Compound & Symmetry & System & Theory & Calculated band gap [eV] \\
\hline
InGa & P-6m2 & - & v2-sregTM & 0.00 \\
LaScAl2O6 & P4/mmm & +2.25% shear strain between [100] and [001] & GW (G0W0@PBE) & 3.57 \\
GaHg$_2$AgTe$_4$ & I-42m & ε$_{biax}$ = -0.75% in the (001) plane & revPBE0 & 1.18 \\
Mg9InSn2 & P4/mmm & on the lattice of Mg9InGa2 & HSE06 & 0.00 \\
(001) Pt$_2$Fe surface & I4/mmm & 11.3 Å slab & rVV10 & 0.00 \\
Pt$_4$CuSe$_8$ & F-43m & - & r²SCAN & 0.00 \\
LaMgAg2Au4 & R-3m & - & r²SCAN & 0.00 \\
VCsN$_2$ & Fd-3m & -1% [110] uniaxial strain & PBEsol & 0.55 \\